Calculated properties

When AlGe5MnMo2 (C2) is calculated with PBEsol, the bulk modulus is 175 GPa.
In experiments on BrCu (F-43m), the bulk modulus is 39 GPa (zincblende). When gamma-BrCu is calculated with vdW-DF-cx, the bulk modulus is 51 GPa.
When Yb2SnGe2 (P4/mbm) is calculated with r2SCAN, the bulk modulus is 59 GPa.
We ran r2SCAN on Na5Tb4Si4O16F (I-4) and found that its bulk modulus is 117 GPa.